Simulation summary

DFT-LDA predicts that a sheet of ScTl5S4 [C2/m] (1 layer) (remark: doubtful: the gap is so narrow that the bands may be inverted) has an electron effective mass m* of 0.25 m0.
optB86b-vdW gives trigonal PdAgNiSn<sub>2</sub> [No. 156] a formation energy per atom of -0.22 eV atom⁻¹.
HSE gives triclinic (ClO<sub>2</sub>)Sc<sub>4</sub>Ge<sub>4</sub>OF<sub>27</sub> [No. 1] a theoretical smallest direct band-gap energy E<sub>g</sub>,dir of 2.75 eV and a theoretical energy gap including spin-orbit interaction of 2.75 eV.
r²SCAN predicts that Mg3PtGa3Si2 [P-62m] has a volume per atom of 17.1 Å3/atom.